* rock-salt MgS (Fm-3m): OFR2 cell volume 137.6 Å³, number of atoms in the cell 8
* MoW₂ (Fmmm, No. 69): MACE-MPA-0 (machine-learned potential) unit-cell volume 191.0 Å³, number of atoms in the cell 12
* Al₅CoPtTa (Pmm2, No. 25): HSE06 conventional cell volume 115.2 Å³, number of atoms in the cell 8
* LaNiO3 (Imma): SevenNet-0 (machine-learned potential) cell volume 234.6 Å³, number of formula units Z 4
* Si₄Ti₃Zr (Pmmm, No. 47): PET-OMAD-S (machine-learned potential) unit cell volume 119.8 Å³, number of formula units Z 1
* h-Al₂Ti: HSE06 conventional cell volume (12 atoms) 188.2 Å³
* C₄NbSi₃ (P3m1, No. 156): rev-vdW-DF2 volume of the conventional unit cell 91.26 Å³, number of formula units Z 1
* CoNiTi₂ (Pm3̄m, No. 221): r2SCAN conventional cell volume (16 atoms) 214.1 Å³
* Ti2HfS4Se2 (Cm): rev-vdW-DF2 unit cell volume (Z = 2) 375.0 Å³
* AgSb (P4/mmm, No. 123): LDA unit cell volume 42.03 Å³, number of formula units Z 1
* Cd7Sb (P4/mmm): r2SCAN cell volume (Z = 1) 183.3 Å³
* Rb₂Se₄W (Pnma, No. 62): HSE06 unit cell volume 996.0 Å³, number of formula units Z 4
* Au₆BaMg₁₂ (R3̄m, No. 166): r2SCAN volume of the unit cell (hexagonal axes, 57 atoms) 1277 Å³, volume per atom 22.41 Å³
* PuGe3 (Pm-3m): SCAN+rVV10 (remark: not the ground state) cell volume V 72.88 Å³, number of formula units Z 1
* Br₂Cl₃Na₅ (C2/m, No. 12): PET-MAD-S 1.6 (machine-learned potential) volume of the unit cell (20 atoms) 474.2 Å³
* BiFeLa₃ (Amm2, No. 38): r2SCAN+rVV10 volume of the unit cell 599.2 Å³, number of atoms in the cell 20, volume per atom 29.96 Å³